r²SCAN predicts that Y6Ga2Al (space group Immm) has a states at the Fermi level of 0.43 per eV per atom. r²SCAN predicts that Ti2CoNi9 (space group #123) has a states at the Fermi level of 0.77 per eV per atom. r²SCAN predicts that BaIr2PdGa4 (space group #166) has a states at the Fermi level of 0.32 per eV per atom. r²SCAN gives V4InGaN2 (space group #187) a states at the Fermi level of 0.57 per eV per atom. r²SCAN predicts that Mg3Pd (space group #185) has a states at the Fermi level of 0.46 per eV per atom. r²SCAN gives Ag2ZnAl3 (space group #194) a states at the Fermi level of 0.34 per eV per atom. r2SCAN+U predicts that KPu4Cl12 (space group Im-3) has a states at the Fermi level of 0.59 per eV per atom. r2SCAN+rVV10 predicts that Au3TiTe4 (space group #215) has a states at the Fermi level of 0.60 per eV per atom. r²SCAN predicts that LaMg7Ag5 (space group #44) has a states at the Fermi level of 0.54 per eV per atom. r²SCAN gives Sr4CuTi3O12 (space group #229) a states at the Fermi level of 0.29 per eV per atom. r²SCAN gives ScZrP (space group #62) a states at the Fermi level of 0.63 per eV per atom. r²SCAN gives TiAgAu2 (space group P4/mmm) a states at the Fermi level of 0.53 per eV per atom. r²SCAN gives Y12Ni6Pt (space group #204) a states at the Fermi level of 0.94 per eV per atom. r²SCAN predicts that Zr3Ni2IrZn3 (space group #189) has a states at the Fermi level of 0.64 per eV per atom. r2SCAN+rVV10 predicts that Au2BiSb (space group #59) has a states at the Fermi level of 0.40 per eV per atom. r²SCAN gives La2CuGa4Al3 (space group #115) a states at the Fermi level of 0.23 per eV per atom. r²SCAN predicts that B32 LiZn has a states at the Fermi level of 0.29 per eV per atom. r²SCAN gives La3Cu2Zn2Si4 (space group #71) a states at the Fermi level of 0.38 per eV per atom. r²SCAN predicts that La4RuAg (space group #216) has a states at the Fermi level of 0.92 per eV per atom. r²SCAN gives NiIn4 (space group #229) a states at the Fermi level of 0.54 per eV per atom. r2SCAN+rVV10 predicts that Y2Ru (space group I4/mmm) has a states at the Fermi level of 0.39 per eV per atom. r²SCAN gives Ta4AlC2P (space group #187) a states at the Fermi level of 0.35 per eV per atom. r²SCAN predicts that V2ZnAl (space group #123) has a states at the Fermi level of 0.31 per eV per atom. r²SCAN gives Y2Mo4Si3C3 (space group #15) a states at the Fermi level of 0.37 per eV per atom.